Computed values

1. Sc4IrZnGa2 [R-3m], (11-20) surface, ending in Sc4IrZnGa2 over Sc4IrZnGa2: r2SCAN average surface stress (f_xx + f_yy)/2 (positive in tension) 1.7 N/m
2. cerium manganese germanide (CeMnGe) [P4/nmm, no. 129], (001) surface plane, top layer Ce, then Ge: r2SCAN average surface stress (f_xx + f_yy)/2 (positive in tension) 0.9 N/m
3. BeP2 (beryllium diphosphide) [C2/c, no. 15], (11-1) surface plane, top layer Be3P3, then BeP5: r2SCAN average surface stress (f_xx + f_yy)/2 (positive in tension) 0.2 N/m
4. barium zinc antimonide (Ba2ZnSb2) [Ibam, no. 72], (130) surface plane, top layer Ba, then Sb and BaSb: r2SCAN+rVV10 average surface stress (f_xx + f_yy)/2 (positive in tension) 0.3 N/m
5. TmBi2O4Cl [P4/mmm, no. 123], (102) surface plane, top layer O, then O and Bi: r2SCAN (remark: 4f levels left out) average surface stress (f_xx + f_yy)/2 (positive in tension) 1.2 N/m
6. Zn2MnTe3 [Cc], (010) surface, ending in ZnMnTe2 over Zn2Te2: r2SCAN+rVV10 average surface stress (f_xx + f_yy)/2 (positive in tension) 0.2 N/m
7. scandium zirconium nitride (Sc3ZrN4) [Cmmm, no. 65], (110) surface plane, top layer half a plane of Sc, then 2 N: r2SCAN average surface stress (f_xx + f_yy)/2 (positive in tension) -0.9 N/m
8. Ti3AuAl2 [Cmmm], (131) surface, ending in Ti3AuAl2 over Ti3AuAl2: r2SCAN average surface stress (f_xx + f_yy)/2 (positive in tension) 1.7 N/m
9. Hf2CN [R-3m, no. 166], (0001) surface plane, top layer half a plane of N, then Hf: r2SCAN average surface stress (f_xx + f_yy)/2 (positive in tension) -1.0 N/m
10. strontium aluminum arsenide (Sr3Al2As4) [C2/c, no. 15], (101) surface plane, top layer Al, then As: r2SCAN+rVV10 average surface stress (f_xx + f_yy)/2 (positive in tension) 0.3 N/m
11. sodium platinum boride (NaPt3B) [P6/mmm, no. 191], (0001) surface plane, top layer half a plane of Na, then 3 Pt: r2SCAN average surface stress (f_xx + f_yy)/2 (positive in tension) 1.8 N/m
12. La4As3O4 [Amm2, no. 38], (010) surface plane, top layer La4As3O4, then La4As3O4: r2SCAN average surface stress (f_xx + f_yy)/2 (positive in tension) -1.0 N/m
13. Tb-Ni-Zn compound Tb2Ni2Zn [Immm, no. 71], (101) surface plane, top layer half a plane of Zn, then Tb: r2SCAN average surface stress (f_xx + f_yy)/2 (positive in tension) 1.6 N/m
14. Au-Al compound Au2Al [Pnnm, no. 58], (100) surface plane, top layer 2 Au, then Au, 2 Au and 2 Al: r2SCAN average surface stress (f_xx + f_yy)/2 (positive in tension) 2.7 N/m
15. Ca2ZnSbN [P4/mmm, no. 123], (100) surface plane, top layer half a plane of CaSb, then CaZnN: r2SCAN average surface stress (f_xx + f_yy)/2 (positive in tension) 0.1 N/m
16. Ru2Zn3Sn2 [Pnma], (001) surface, ending in Sn over Zn: r2SCAN average surface stress (f_xx + f_yy)/2 (positive in tension) 1.4 N/m
17. CdInPSe [R3m, no. 160], (11-20) surface plane, top layer CdInPSe, then CdInPSe: r2SCAN+rVV10 average surface stress (f_xx + f_yy)/2 (positive in tension) 0.5 N/m
18. antiperovskite Sr3PbO, (100) surface plane, top layer half a plane of Sr2O, then SrPb: r2SCAN+rVV10 average surface stress (f_xx + f_yy)/2 (positive in tension) 0.7 N/m
19. niobium nickel germanide (NbNiGe) [Pnma, no. 62], (001) surface plane, top layer Ni, then Ge: r2SCAN average surface stress (f_xx + f_yy)/2 (positive in tension) 2.3 N/m
20. strontium tin arsenide (SrSn2As2) [R-3m, no. 166], (01-12) surface plane, top layer Sn, then As: r2SCAN+rVV10 average surface stress (f_xx + f_yy)/2 (positive in tension) 0.7 N/m
21. PtVO4 [I41md], (110) surface, ending in 2 O over PtV: r2SCAN average surface stress (f_xx + f_yy)/2 (positive in tension) 1.7 N/m
22. strontium ruthenium oxide (Sr4Ru3O10) [Cmce, no. 64], (001) surface plane, top layer 3 O, then Sr4Ru3O4: r2SCAN average surface stress (f_xx + f_yy)/2 (positive in tension) 0.2 N/m
23. calcium magnesium antimonide (CaMg2Sb2) [P-3m1, no. 164], (10-12) surface plane, top layer half a plane of Ca, then Mg: r2SCAN+rVV10 average surface stress (f_xx + f_yy)/2 (positive in tension) 0.1 N/m
24. AuSn2 [Pbca], (010) surface, ending in Sn over Au: r2SCAN average surface stress (f_xx + f_yy)/2 (positive in tension) -0.1 N/m